With AM05, we obtain for Fe2SnSi (Immm) a cell volume V (8 atoms) of 99.34 Å³ and a volume per atom of 12.42 Å³.